{"formula": "NaSbVO₄", "sg": "P4₃22", "xc": "PBE+U", "net moment [μB/formula unit]": 0.00}
{"formula": "TiCo₅Al₄", "sg": "P4/mmm", "xc": "DFT (LDA)", "magnetic moment [μB per formula unit]": 0.00}
{"formula": "V₄Mn₃Ga", "sg": "Im3̄m", "xc": "DFT-r2SCAN", "magnetic moment [μB/formula unit]": 0.37}
{"formula": "Co₂Rh₂CuB₂", "sg": "Cmmm", "xc": "DFT-PBEsol", "total magnetic moment [μB per formula unit]": 0.00}